First-principles data

LaGeH in Cmcm by DFT (r2SCAN) => cell volume 222.6 Å³, number of atoms in the cell 12
Ti2NbPt3Al2Ge in Imm2, no. 44 by DFT (r2SCAN) => cell volume 323.5 Å³, number of atoms in the cell 18
In5P2BiSb2 in R3m, no. 160 by SevenNet-0 (machine-learned potential) => unit cell volume (hexagonal axes, Z = 3) 988.1 Å³
Pd5Ni4 in Immm by MEAM (force field) => unit-cell volume (Z = 2) 239.2 Å³
Zr2WTiSi4 in Pm, no. 6 by SevenNet-0 (machine-learned potential) => unit-cell volume 128.8 Å³, number of formula units Z 1
Na2ZnGe2S6 in Cc by PBE0 => unit-cell volume 1054 Å³, number of atoms in the cell 44
Sc2AlN3 in I-4m2, no. 119 by DFT (PBEsol) => unit-cell volume (12 atoms) 154.9 Å³
La2AuZn16 in R3m by DFT (r2SCAN) => cell volume V (hexagonal axes) 937.1 Å³, number of formula units Z 3
Sc3Ir2Ag3 in P-62m by MACE-MPA-0 (machine-learned potential) => unit cell volume 149.4 Å³, number of atoms in the cell 8, volume per atom 18.68 Å³
Co2Pt3O8 in C2/m, no. 12 by r²SCAN+U => cell volume (Z = 2) 300.0 Å³
CaAlSiN3 in P2_1, no. 4 by PET-OMAD-S (machine-learned potential) => conventional cell volume (Z = 2) 140.2 Å³
VIrSi in Pnma, no. 62 by DFT (r2SCAN) => volume of the conventional unit cell 168.5 Å³, number of atoms in the cell 12
Hg5MgS4Te2 in P3m1, no. 156 by MS0 => cell volume V 337.3 Å³, number of atoms in the cell 12
Ba3Ga4Sn2 in C2/m, no. 12 by DFT (r2SCAN) => cell volume (Z = 2) 555.7 Å³
InGaAlN3 in P3m1, no. 156 by SevenNet-l3i5 (machine-learned potential) => volume of the unit cell 152.9 Å³, number of atoms in the cell 12, volume per atom 12.75 Å³
MgZn2HgS4 in I-4, no. 82 by PET-MAD-S 1.6+D3(BJ) (machine-learned potential) => unit cell volume 343.5 Å³, number of atoms in the cell 16